DFT results

Within PBEsol, rhombohedral zinc tin chloride ZnSnCl₆ (space group R-3) (+3% (0001) biaxial strain) is found to have an energy relative to the unstrained cell of 4.108 meV/atom and a mean in-plane stress, positive in tension of 1.035 GPa. Within PBEsol, orthorhombic tridymite (SiO2) (space group C2221) (-2% uniaxial strain along [001]) is found to have an energy relative to the unstrained cell of 0.826 meV/atom and a uniaxial stress, positive in tension of -0.904 GPa. Within GFN1-xTB (tight binding), CuPt-ordered In₀.₅Al₀.₅P (space group R3m) (uniaxially strained by +2% along [0001], zero transverse strain) is found to have an energy relative to the unstrained cell of 3.566 meV/atom and a uniaxial stress, positive in tension of 2.356 GPa. rock-salt scandium mononitride (under biaxial strain of +3% in the (110) plane, other dimensions fixed) was studied in r2SCAN, where its energy relative to the unstrained cell equals 32.34 meV/atom and its mean in-plane stress, positive in tension equals 14.23 GPa. tetragonal V-Pt compound VPt (space group P4/mmm) (-1% [001] uniaxial strain) was studied in PET-OMat-S (machine-learned potential), where its energy relative to the unstrained cell equals 1.287 meV/atom and its uniaxial stress, positive in tension equals -2.858 GPa. Mg2SeTe (space group I-42d) (-1.2% biaxial strain in the (001) plane) was studied in vdW-DF-cx, where its energy relative to the unstrained cell equals 1.120 meV/atom and its mean in-plane stress, positive in tension equals -0.467 GPa. trigonal AlBP₂ (space group P3m1) (+1% [1-100] uniaxial strain) was studied in MS1, where its energy relative to the unstrained cell equals 0.938 meV/atom and its uniaxial stress, positive in tension equals 1.915 GPa. Within r2SCAN, tetragonal InBN₂ (space group P-4m2) (-1.5% [001] uniaxial strain) is found to have an energy relative to the unstrained cell of 2.421 meV/atom and a uniaxial stress, positive in tension of -4.944 GPa. Within r²SCAN+D3(BJ)-ATM, rhombohedral CdGa₄P₄Se (space group R3m) (under +1.8% shear between [1-100] and [11-20]) is found to have an energy relative to the unstrained cell of 1.101 meV/atom and a shear stress of 0.915 GPa. orthorhombic PNO (space group I2₁2₁2₁) (uniaxially strained by +1.6% along [100], zero transverse strain) was studied in r2SCAN, where its energy relative to the unstrained cell equals 1.305 meV/atom and its uniaxial stress, positive in tension equals 2.122 GPa. trigonal SnCd₃STe₃ (space group P3m1) (+0.8% (11-20) biaxial strain) was studied in PBEsol, where its energy relative to the unstrained cell equals 0.460 meV/atom and its mean in-plane stress, positive in tension equals 0.368 GPa. Within r²SCAN+D3(BJ)-ATM, stannite-type Cu₂HgSnTe₄ (+0.75% (001) biaxial strain) is found to have an energy relative to the unstrained cell of 0.564 meV/atom and a mean in-plane stress, positive in tension of 0.406 GPa. Within GFN1-xTB (tight binding), rhombohedral InGa₂BP₄ (space group R3m) (under biaxial strain of +1% in the (0001) plane, other dimensions fixed) is found to have an energy relative to the unstrained cell of 2.308 meV/atom and a mean in-plane stress, positive in tension of 1.750 GPa. Si2CGe (space group P63mc) (-0.75% biaxial strain in the (0001) plane) was studied in PET-OMAD-S (machine-learned potential), where its energy relative to the unstrained cell equals 1.019 meV/atom and its mean in-plane stress, positive in tension equals -1.458 GPa. huanzalaite (magnesium tungsten oxide) (-1.5% [010] uniaxial strain) was studied in PET-OMAD-S+D3(BJ) (machine-learned potential), where its energy relative to the unstrained cell equals 1.228 meV/atom and its uniaxial stress, positive in tension equals -2.501 GPa. monoclinic hafnia (space group P2₁/c) (uniaxially strained by +3% along [001], zero transverse strain) was studied in r2SCAN, where its energy relative to the unstrained cell equals 9.402 meV/atom and its uniaxial stress, positive in tension equals 9.480 GPa. cubic Mn-Co-Ga compound Mn₂CoGa (space group F-43m) (+1.6% (111) biaxial strain) was studied in SevenNet-l3i5 (machine-learned potential), where its energy relative to the unstrained cell equals 2.898 meV/atom and its mean in-plane stress, positive in tension equals 2.499 GPa. Within PBEsol, trigonal In₂Ga₂As₃Sb (space group P3m1) (+0.5% (0001) biaxial strain) is found to have an energy relative to the unstrained cell of 0.489 meV/atom and a mean in-plane stress, positive in tension of 0.573 GPa. tetragonal ordered Sc₀.₇₅Al₀.₂₅N (space group I4/mmm) (-1% (001) biaxial strain) was studied in mBEEF, where its energy relative to the unstrained cell equals 2.655 meV/atom and its mean in-plane stress, positive in tension equals -4.369 GPa. cubic ordered Mg₀.₇₅Zn₀.₂₅Te (space group P-43m) (+4.5% (111) biaxial strain) was studied in AM05, where its energy relative to the unstrained cell equals 26.30 meV/atom and its mean in-plane stress, positive in tension equals 2.791 GPa. Within r2SCAN, tetragonal scandium gallium aluminum nitride ScGaAlN₃ (space group I4mm) (under biaxial strain of +4.5% in the (110) plane, other dimensions fixed) is found to have an energy relative to the unstrained cell of 55.16 meV/atom and a mean in-plane stress, positive in tension of 17.44 GPa. 2H delafossite silver aluminum oxide (+1.5% (11-20) biaxial strain) was studied in GAM, where its energy relative to the unstrained cell equals 5.255 meV/atom and its mean in-plane stress, positive in tension equals 4.708 GPa. 413 MAX phase Ti₄AlN₃ (under +1.8% shear between [1-100] and [11-20]) was studied in r2SCAN, where its energy relative to the unstrained cell equals 1.713 meV/atom and its shear stress equals 2.809 GPa. hexagonal Mo-Au compound MoAu₅ (space group P-62m) (-1% (0001) biaxial strain) was studied in MACE-MPA-0 (machine-learned potential), where its energy relative to the unstrained cell equals 2.238 meV/atom and its mean in-plane stress, positive in tension equals -2.102 GPa.